Compound & Symmetry & Case & Theory & Grain-interior phonon thermal conductivity parallel to a at 100 nm grain size [W/(m K)] & Intragrain lattice thermal conductivity along b for a grain size of 100 nm [W/(m K)] & κ$_L$ ∥ c (within one 100 nm grain) [W/(m K)] \\
\hline
MgAuF$_5$ & P$\bar{1}$ & T/K = 300 & r2SCAN meta-GGA & 4.3 & 3.7 & 3.8 \\
GdRuO$_4$ & C2/c & T/K = 600 & r2SCAN meta-GGA & 3.3 & 2.5 & 3.5 \\
CrVO4-type vanadium(III) phosphate & Cmcm & T/K = 300 & r2SCAN+U & 16 & 11 & 12 \\
Mg$_2$Ta$_2$O$_7$ & P$\bar{1}$ & T/K = 600 & r2SCAN meta-GGA & 2.0 & 2.2 & 2.1 \\
Au$_3$SbS$_3$ & R3c & T/K = 600 & r2SCAN meta-GGA & 0.40 & 0.40 & 0.56 \\
Ca2YBiO6 & R3 & at 600 K & r2SCAN meta-GGA & 2.9 & 2.9 & 2.6 \\
BaPtV$_2$O$_8$ & P$\bar{3}$ & T/K = 300 & r2SCAN meta-GGA & 2.0 & 2.0 & 1.6 \\
SrLa2Te4 & I-42d & at 600 K & r2SCAN+rVV10 & 0.67 & 0.67 & 0.69 \\
ZnSn$_2$F$_6$ & P2$_1$/c & T/K = 300 & r2SCAN meta-GGA & 1.1 & 0.63 & 0.66 \\
ZnMnS$_2$ & P3m1 & T/K = 300 & r2SCAN meta-GGA & 8.1 & 8.1 & 7.1 \\
ilmenite sodium antimonate & R$\bar{3}$ & T/K = 300 & r2SCAN meta-GGA & 7.6 & 7.6 & 2.1 \\
ScGeSbO6 & P42nm & at 600 K & r2SCAN meta-GGA & 6.5 & 6.5 & 6.7 \\
lanthanum diselenide & P2$_1$/c & T/K = 600 & r2SCAN+rVV10 & 1.1 & 1.2 & 1.1 \\
lithium metasilicate & Cmc2$_1$ & T/K = 600 & r2SCAN meta-GGA & 4.1 & 4.8 & 6.2 \\
Ca$_3$Ga$_2$N$_4$ & C2/m & T/K = 600 & r2SCAN meta-GGA & 3.0 & 4.6 & 2.9 \\
Sr$_2$ZnMnO$_2$S$_2$ & P3m1 & T/K = 300 & r2SCAN meta-GGA & 4.0 & 4.0 & 2.6 \\
Zn$_3$P$_2$S$_8$ & P$\bar{4}$n2 & T/K = 600 & r2SCAN meta-GGA & 1.3 & 1.3 & 1.8 \\
Lu$_4$Zr$_3$O$_{12}$ & P$\bar{1}$ & T/K = 300 & r2SCAN meta-GGA & 2.9 & 3.5 & 2.9 \\
K$_2$Hf$_3$OF$_{12}$ & R$\bar{3}$m & T/K = 300 & r2SCAN meta-GGA & 1.7 & 1.7 & 0.67 \\
scheelite-type HfSiO4 & I41/a & at 600 K & r2SCAN meta-GGA & 5.9 & 5.9 & 4.2 \\
Ca$_3$BiN & P6$_3$/mmc & T/K = 600 & r2SCAN+rVV10 & 1.1 & 1.1 & 5.1 \\
Mg4MnTe5 & I-4 & at 300 K & r2SCAN+rVV10 & 4.4 & 4.4 & 4.3 \\
SrCaYRuO$_6$ & Pc & T/K = 300 & r2SCAN meta-GGA & 2.1 & 2.1 & 2.0 \\
Ca$_2$In$_2$S$_5$ & P$\bar{3}$m1 & T/K = 300 & r2SCAN+rVV10 & 7.2 & 7.2 & 0.93 \\